{"compound": "K4AgBr5", "space_group": "I4/m", "method": "r²SCAN+rVV10", "magnetic moment per formula unit [μB]": 0.00}
{"compound": "Sc4FeAl", "space_group": "C2/c", "method": "r²SCAN", "net magnetic moment [μB per formula unit]": 0.00}
{"compound": "BaScSnSe", "space_group": "Cmcm", "method": "r²SCAN", "total magnetic moment per formula unit [μB]": 0.00}
{"compound": "NpRh2Si2", "space_group": "I4/mmm", "method": "PBEsol", "remark": "other calculations of this phase find no net moment", "total spin moment [μB per formula unit]": 3.90}
{"compound": "Rh2TeO6", "space_group": "Pnnm", "method": "r²SCAN", "magnetic moment [μB/formula unit]": 0.00}
{"compound": "AgFe2SbTe4", "space_group": "C2", "method": "PBEsol", "remark": "another spin order may be lower", "total magnetic moment per formula unit [μB]": 5.70}
{"compound": "Ag8In7WTe8Se8", "space_group": "C2", "method": "r²SCAN+rVV10", "net magnetic moment [μB per formula unit]": 0.00}
{"compound": "K2MnCoF6", "space_group": "P4/mmm", "method": "PBEsol", "remark": "not the ground state", "net moment per formula unit [μB]": 7.70}
{"compound": "ZnSn2TeO8", "space_group": "C2/m", "method": "SCAN", "total magnetic moment per formula unit [μB]": 0.00}
{"compound": "W4IrC3", "space_group": "P-6m2", "method": "r²SCAN", "magnetic moment per formula unit [μB]": 0.00}
{"compound": "Fe14AlSi", "space_group": "Cmmm", "method": "HSE06", "remark": "another spin order may be lower", "total magnetic moment [μB/formula unit]": 39.67}
{"compound": "Mo2SbS2", "space_group": "P2_1/m", "method": "r²SCAN+rVV10", "net magnetic moment [μB per formula unit]": 0.00}
{"compound": "Sr3Ni2In3", "space_group": "C2/m", "method": "r²SCAN", "magnetic moment [μB/formula unit]": 0.00}
{"compound": "Ca3FeCu2O6", "space_group": "C2/m", "method": "MS-B86bl", "remark": "another spin order may be lower", "magnetic moment per formula unit [μB]": 3.42}
{"compound": "Mg4Rh3Sb", "space_group": "Im-3m", "method": "r²SCAN", "total magnetic moment per formula unit [μB]": 0.00}
{"compound": "SrHoNiH5", "space_group": "P2_1/c", "method": "r²SCAN", "remark": "4f moments left out", "total spin moment per formula unit [μB]": 0.00}